DFT results

At the DFT-LDA level, Sc3InO (space group Pm-3m, no. 221) shows a formation energy of -1.76 eV per atom.
At the r²SCAN level, Zr4CAs2N (space group P-3m1) shows a field gradient Vzz (N) of -0.25 ×10²¹ V/m², a field gradient's asymmetry (N) of 0.00, a quadrupole coupling size (N) of 0.125 MHz and a highest NQR line (N) of 0.094 MHz.
According to r²SCAN, UPd2Ge2 (space group I4/mmm) has an interband ε2 (3 eV) of 9.6 and an interband ε2 (5 eV) of 9.3.
According to r²SCAN + SOC, Tl2HgSnSe4 (space group I-42m, no. 121) (remark: The undoped crystal's own electrons and holes change the coefficient by 10 μV/K or more up to 10¹⁹ per cm³ at 900 K, and the second set's often at heavier doping and lower temperature too. Those values hang on the gap, and on giving electrons and holes the same relaxation time. r2SCAN usually makes a gap too narrow. HSE06 gives these bands a gap of 0.91 eV) has a undoped Seebeck coefficient with scattering by density of states (600 K) of 224 μV/K and a undoped Seebeck coefficient with scattering by density of states (900 K) of 144 μV/K.
At the r²SCAN level, amorphous Hf67Si26Al7 oxynitride with 18% N (remark: a learned potential made the glass) shows a static dielectric constant of 15.856.
At the r²SCAN level, SrNi2Ir (space group Pmmn) shows a plasma frequency of 2.50 eV, a rms Fermi velocity of 2.89 ×10⁵ m/s, a resistivity times mean free path of 23.5 ×10⁻¹⁶ Ω m², a lowest plasma frequency of 0.66 eV, a highest plasma frequency of 3.35 eV and a resistivity times mean free path along best axis of 12.9 ×10⁻¹⁶ Ω m².
According to r²SCAN with HSE06 band edges, a substitutional In impurity at the Cd site in BeCdSi2P4 (space group I-4, no. 82) (at the defect's most favorable μ limit) has a formation energy with Fermi level at valence band top (charge +1) of -1.19 eV and a formation energy with Fermi level at valence band top (charge 0) of 0.83 eV.
According to HSE, NaBa2O6At (space group Fm-3m, no. 225) (-2.4% strain applied along the [001] axis) has a computed band gap of 2.91 eV.